{"compound": "Zn-Ga compound Zn₁₅Ga", "space_group": "P6̄m2, no. 187", "method": "DFT (r2SCAN)", "resistivity at 300 K with current parallel to a [μΩ-cm]": 12, "electrical resistivity along the c axis at 300 K [μΩ-cm]": 13}
{"compound": "La2IrAu3Ge4", "space_group": "P4mm", "method": "DFT (r2SCAN)", "resistivity at 300 K with current parallel to a [μΩ-cm]": 24, "electrical resistivity along the c axis at 300 K [μΩ-cm]": 46}
{"compound": "Y5Si3", "space_group": "P63/mcm", "method": "DFT (r2SCAN)", "resistivity at 300 K with current parallel to a [μΩ-cm]": 130, "electrical resistivity along the c axis at 300 K [μΩ-cm]": 140, "lab value": "resistivity = 102 μΩ cm (293 K)"}
{"compound": "Nb₄CoP (niobium cobalt phosphide)", "space_group": "P4/mcc, no. 124", "method": "DFT (r2SCAN)", "resistivity at 300 K with current parallel to a [μΩ-cm]": 130, "electrical resistivity along the c axis at 300 K [μΩ-cm]": 97}